Computed values

Task: estimate the HSE06 result for LiPrPtSn (No. 186) (remark: 4f levels left out).
Answer: calculated band gap 0.00 eV

Task: estimate the HSE06 result for Mg2BiI (R-3m).
Answer: calculated band gap 1.24 eV

Task: estimate the DD-r2SCANH with spin-orbit coupling result for Pb2MgTeO6 (No. 12).
Answer: calculated band gap 4.36 eV

Task: estimate the HSE06 result for TlInCl2 (No. 11).
Answer: calculated band gap 2.10 eV

Task: estimate the PBE0 result for NaCl-type barium sulphide (+1.5% biaxial (111) strain at constant perpendicular cell length).
Answer: calculated band gap 3.93 eV
Experiment gives unstrained BaS (NaCl structure, Fm-3m) a band gap of 3.81 eV (2 K, indirect, X-Gamma).

Task: estimate the optB86b-vdW result for InSnSBr (Pmn21).
Answer: calculated band gap 0.89 eV

Task: estimate the PBE result for RhRu2Sb3S3 (No. 7).
Answer: calculated band gap 0.32 eV

Q: What does r2SCAN+D4 give for GaH2Br5 (No. 1)?
A: The calculated band gap is 3.95 eV.

Q: What does PBE0 give for CsHfF5 (No. 35)?
A: The calculated band gap is 8.81 eV.

Task: estimate the r2SCAN+rVV10 result for AlReCl8 (No. 63).
Answer: calculated band gap 0.12 eV

Task: estimate the HSE06 result for TcO2F3 (No. 14).
Answer: calculated band gap 4.32 eV

Q: What does r2SCAN+rVV10 give for Cs2K2HgS2 (P3m1)?
A: The calculated band gap is 1.47 eV.